Simulation summary

| Formula | Space group | Method | Result |
|---|---|---|---|
| Sr2Ru4Ge2AsP | Amm2, orthorhombic | r2SCAN meta-GGA | cell volume 377.3 Å³; number of formula units Z 2 |
| KLuO2 | R-3m, rhombohedral | r2SCAN meta-GGA | cell volume (hexagonal axes, 12 atoms) 182.5 Å³; volume per atom 15.21 Å³ |
| PtVO4 | C2/m | r2SCAN+U | cell volume 302.4 Å³; number of atoms in the cell 24; volume per atom 12.60 Å³ |
| Cu5Ti6Ta6O29(OH) | P1 | r2SCAN meta-GGA | cell volume (48 atoms) 655.2 Å³ |
| Sn3N4 | I-43d, cubic | DFT (PBEsol) | cell volume (Z = 4) 409.8 Å³ |
| SnSi3 | Pmn21 | DFT (PBEsol) | cell volume 185.5 Å³; number of formula units Z 2 |
| SiPb | P6_3/mmc, hexagonal | DFT (PBE) | cell volume 104.4 Å³; number of atoms in the cell 4 |
| Fr2NaAcCl6 | R-3, rhombohedral | HSE06 hybrid DFT | cell volume (hexagonal axes) 1083 Å³; number of atoms in the cell 30 |
| Zn2N | P-6m2, hexagonal | r2SCAN meta-GGA | cell volume (Z = 6) 228.8 Å³ |
| CrPt2In | P4/mmm, tetragonal | PET-OMat-S (machine-learned potential) | cell volume (4 atoms) 65.94 Å³ |
| Fe7Co6Ni | P2/m, monoclinic | PET-OMat-S (machine-learned potential) | cell volume (Z = 1) 160.7 Å³; volume per atom 11.48 Å³ |
| In2AlGaS4 | C2, monoclinic | PET-OMat-S+D3(BJ) (machine-learned potential) | cell volume (16 atoms) 370.5 Å³; volume per atom 23.15 Å³ |
| Sc2InN3 | C2/m | DFT (PBE) | cell volume 288.1 Å³; number of atoms in the cell 24 |
| InB3P2Sb2 | C2 | HSE12 | cell volume (16 atoms) 279.5 Å³ |
| Rb2UCl5F | Cm, monoclinic | r2SCAN+U | cell volume 567.2 Å³; number of formula units Z 2 |
| Bi2O3 | C2/c | r2SCAN+rVV10 | cell volume 690.4 Å³; number of formula units Z 8 |
| Co3Al | Pmmn, orthorhombic | EAM (force field) | cell volume 98.03 Å³; number of atoms in the cell 8 |
| YAlC | Cmcm | r2SCAN meta-GGA | cell volume 215.0 Å³; number of atoms in the cell 12 |
| SrAgCuZn | R3m, rhombohedral | HSE06 hybrid DFT | cell volume (hexagonal axes, 12 atoms) 280.9 Å³; volume per atom 23.41 Å³ |
| CaO2 | I4/mmm, tetragonal | OFR2 | cell volume (6 atoms) 71.20 Å³; volume per atom 11.87 Å³ |
| CdCl2 | P-3m1 | DFT-LDA | cell volume (Z = 3) 199.4 Å³ |
| Pd3AuBiSn | P3m1, trigonal | LAK | cell volume (6 atoms) 122.6 Å³; volume per atom 20.44 Å³ |
| Pb3SnI8 | P2/m, monoclinic | PET-MAD-S 1.6+D3(BJ) (machine-learned potential) | cell volume (Z = 1) 506.5 Å³ |
| Cd4S3Se | P-4m2, tetragonal | DFT (PBEsol) | cell volume 204.1 Å³; number of formula units Z 1 |
| fluorite-type LuH2 | Fm-3m | PBEsol+SOC | cell volume (Z = 4) 122.1 Å³ |
| Cr3Si-type Mo3Si | - | r2SCAN+rVV10 | cell volume 115.9 Å³; number of atoms in the cell 8 |
| NaRhS2 | R-3m, rhombohedral | PET-MAD-S 1.6 (machine-learned potential) | cell volume (hexagonal axes) 211.1 Å³; number of atoms in the cell 12; volume per atom 17.59 Å³ |
| NbCu | P-6m2, hexagonal | DFT (PBE) | cell volume (2 atoms) 31.34 Å³ |
| Hf2CoPt | P21/m | DFT (PBEsol) | cell volume 134.1 Å³; number of atoms in the cell 8 |
| Ga2B4N3P3 | P3m1, trigonal | HSE06 hybrid DFT | cell volume (Z = 1) 132.6 Å³ |
| Ru9Co | P-6m2 | DFT (PBEsol) | cell volume 130.6 Å³; number of formula units Z 1 |
| CuNi4Se5 | Cmcm | r2SCAN+rVV10 | cell volume (40 atoms) 638.0 Å³ |